DFT results

TiV2Co in Immm by r²SCAN -> unscreened plasma energy of free electrons 4.67 eV, least unscreened plasma energy over polarisations 3.98 eV, lowest plasmon 10.20 eV, sunlight absorbed by an opaque piece 39 %, daylight through a 10 nm film 15 %, width of hyperbolic range 0.00 eV
BaPd2SnBi in P21/m by r2SCAN+rVV10 -> unscreened plasma energy of free electrons 3.94 eV, least unscreened plasma energy over polarisations 2.48 eV, lowest plasmon 11.23 eV, plasmonic quality −ε1/ε2 at 633 nm 0.50, sunlight absorbed by an opaque piece 42 %, daylight through a 10 nm film 40 %
La4GeS3 in I4/mmm, #139 by r2SCAN+rVV10 -> unscreened plasma energy of free electrons 3.86 eV, least unscreened plasma energy over polarisations 3.63 eV, lowest plasmon 12.27 eV, sunlight absorbed by an opaque piece 60 %, daylight through a 10 nm film 56 %, width of hyperbolic range 0.00 eV
Sc8C3O4N in R-3m, #166 by r²SCAN -> unscreened plasma energy of free electrons 3.54 eV, least unscreened plasma energy over polarisations 3.39 eV, lowest plasmon 1.16 eV, width of clear window above plasmon 0.24 eV, sunlight absorbed by an opaque piece 66 %, daylight through a 10 nm film 55 %
LaGaGe2 in P-3m1, #164 by r²SCAN -> unscreened plasma energy of free electrons 3.68 eV, least unscreened plasma energy over polarisations 1.89 eV, lowest plasmon 14.22 eV, plasmonic quality −ε1/ε2 at 633 nm 0.01, sunlight absorbed by an opaque piece 43 %, daylight through a 10 nm film 27 %
NbIrGa in P-62m by r²SCAN -> unscreened plasma energy of free electrons 3.45 eV, least unscreened plasma energy over polarisations 2.62 eV, lowest plasmon 14.09 eV, sunlight absorbed by an opaque piece 46 %, daylight through a 10 nm film 13 %, width of hyperbolic range 0.00 eV
HfZrCSb in P-6m2, #187 by r²SCAN -> unscreened plasma energy of free electrons 4.81 eV, least unscreened plasma energy over polarisations 3.59 eV, lowest plasmon 18.59 eV, plasmonic quality −ε1/ε2 at 633 nm 0.25, sunlight absorbed by an opaque piece 43 %, daylight through a 10 nm film 33 %
Ca2MgSn8 in P4/mmm, #123 by r²SCAN -> unscreened plasma energy of free electrons 5.94 eV, least unscreened plasma energy over polarisations 5.47 eV, lowest plasmon 13.04 eV, plasmonic quality −ε1/ε2 at 633 nm 1.2, sunlight absorbed by an opaque piece 20 %, daylight through a 10 nm film 19 %